Calculated properties

Fm-3m Pt(100) on I213 Hg3S2Cl2(100) by r2SCAN+rVV10 → shortest interfacial contact distance 2.26 Å, interface dipole 1.11 eV